Calculated properties

## V2ZrSrO8 (#164), hole carriers
HSE06 + SOC results
highest power factor over relaxation time (300 K): 8.3 ×10¹⁰ W/(m K² s)
highest power factor over relaxation time (600 K): 23 ×10¹⁰ W/(m K² s)
highest power factor over relaxation time (900 K): 37 ×10¹⁰ W/(m K² s)

## AlCuGeTe4 (#82), hole carriers
r2SCAN + SOC results
remark: The undoped crystal's own electrons and holes change the coefficient by 10 μV/K or more up to 10¹⁸ per cm³ at 300 K, up to 10¹⁹ at 600 K and up to 10²⁰ at 900 K, and the second set's often at heavier doping and lower temperature too. Those values hang on the gap, and on giving electrons and holes the same relaxation time. r2SCAN usually makes a gap too narrow. HSE06 gives these bands a gap of 0.56 eV
highest power factor over relaxation time (300 K): 7.4 ×10¹⁰ W/(m K² s)
highest power factor over relaxation time (600 K): 25 ×10¹⁰ W/(m K² s)
highest power factor over relaxation time (900 K): 44 ×10¹⁰ W/(m K² s)